{"formula": "CuCaP2O7", "sg": "P2_1/c, #14", "xc": "r2SCAN, with HSE06's ε∞", "total (electronic + ionic) dielectric constant": 7.7, "measured": "static permittivity 7.33 (ceramic, at microwave frequency)"}
{"formula": "NZP-type SrTi4P6O24", "xc": "r2SCAN", "total (electronic + ionic) dielectric constant": 16.0}
{"formula": "SrCa5O6", "sg": "C2/m", "xc": "r2SCAN", "total (electronic + ionic) dielectric constant": 15.4}
{"formula": "SnHPO4", "sg": "P2_1/c, #14", "xc": "r2SCAN and r2SCAN+rVV10", "total (electronic + ionic) dielectric constant": 22.0}
{"formula": "AuCaBaSb", "sg": "F-43m, #216", "xc": "r2SCAN and r2SCAN+rVV10", "total (electronic + ionic) dielectric constant": 32.8}
{"formula": "IrNbSi", "sg": "F-43m, #216", "xc": "PBEsol", "remark": "doubtful", "total (electronic + ionic) dielectric constant": 29.6}
{"formula": "Mg2CdZn3O6", "sg": "P3m1", "case": "-1.6% biaxial strain in the (10-10) plane", "xc": "r2SCAN", "total (electronic + ionic) dielectric constant": 17.2}
{"formula": "KGeO6I", "sg": "P312, #149", "xc": "r2SCAN", "total (electronic + ionic) dielectric constant": 6.9}
{"formula": "NiBr2", "sg": "R-3m", "xc": "r2SCAN+U+rVV10 and HSE06", "total (electronic + ionic) dielectric constant": 6.0}
{"formula": "ThOTe", "sg": "P4/nmm, #129", "xc": "r2SCAN", "total (electronic + ionic) dielectric constant": 22.2}
{"formula": "Cd2AgCuBa2S5", "sg": "Cm, #8", "xc": "PBEsol", "remark": "doubtful", "total (electronic + ionic) dielectric constant": 16.0}
{"formula": "BeNd2BaO5", "sg": "P2_1/c, #14", "xc": "r2SCAN", "total (electronic + ionic) dielectric constant": 18.6}
{"formula": "Cu2SrGeSe4", "sg": "Ama2, #40", "xc": "r2SCAN", "total (electronic + ionic) dielectric constant": 12.2}
{"formula": "InAlWO6", "sg": "P-31c", "case": "+3% biaxial strain in the (0001) plane, other dimensions held", "xc": "PBEsol", "total (electronic + ionic) dielectric constant": 31.3}
{"formula": "NbTaIn2O8", "sg": "P2, #3", "xc": "r2SCAN+D3(BJ)", "total (electronic + ionic) dielectric constant": 18.1}
{"formula": "Zn2SnSiO6", "sg": "R3", "case": "+3.6% biaxial strain in the (11-20) plane", "xc": "r2SCAN", "total (electronic + ionic) dielectric constant": 21.8}
{"formula": "RbI3", "sg": "Pnma, #62", "xc": "r2SCAN and r2SCAN+rVV10", "total (electronic + ionic) dielectric constant": 8.1}
{"formula": "ReTeS", "sg": "F-43m", "xc": "r2SCAN", "total (electronic + ionic) dielectric constant": 16.0}
{"formula": "NbTaSr2F14", "sg": "Pm, #6", "case": "+0.75% biaxial strain in the (001) plane", "xc": "r2SCAN", "total (electronic + ionic) dielectric constant": 8.7}
{"formula": "AgLaOS", "sg": "P4/nmm, #129", "xc": "r2SCAN", "total (electronic + ionic) dielectric constant": 26.4}
{"formula": "BeMgSe2", "sg": "P3m1, #156", "xc": "PBEsol", "total (electronic + ionic) dielectric constant": 8.2}
{"formula": "AlInBeTe2Se2", "sg": "C2, #5", "xc": "PBEsol", "remark": "doubtful", "total (electronic + ionic) dielectric constant": 11.2}
{"formula": "InGe2NbO8", "sg": "I-4m2", "xc": "r2SCAN", "total (electronic + ionic) dielectric constant": 16.5}
{"formula": "CaSiO3", "sg": "P2_1/m, #11", "xc": "r2SCAN", "total (electronic + ionic) dielectric constant": 7.9, "measured": "CaSiO3 (wollastonite, P-1): static permittivity 6"}
{"formula": "Eu2BN2Br", "sg": "R-3m, #166", "xc": "PBEsol+U", "total (electronic + ionic) dielectric constant": 8.7}
{"formula": "rhombohedral Co3B7O13Cl boracite", "xc": "r2SCAN+U and HSE06", "total (electronic + ionic) dielectric constant": 7.8}
{"formula": "NaYP2O7", "sg": "P21", "xc": "r2SCAN", "total (electronic + ionic) dielectric constant": 7.0}
{"formula": "C3H3MnNaO6", "sg": "P2_13, #198", "xc": "r2SCAN+U+rVV10 and HSE06", "total (electronic + ionic) dielectric constant": 4.1}
{"formula": "GaCu2BS4", "sg": "I-4, #82", "xc": "r2SCAN", "total (electronic + ionic) dielectric constant": 9.5}
{"formula": "Ba2GeO4", "sg": "I4/mmm, #139", "xc": "r2SCAN", "total (electronic + ionic) dielectric constant": 34.8}
{"formula": "β-MoAg2O4", "xc": "HSE06+D3", "remark": "D3 may have made this false", "total (electronic + ionic) dielectric constant": 9.8, "measured": "static permittivity 8.08 (ceramic, microwave, sintered at 450 C)"}
{"formula": "ordered Cs0.2K0.8F", "sg": "C2/m, #12", "xc": "PBEsol", "total (electronic + ionic) dielectric constant": 7.5}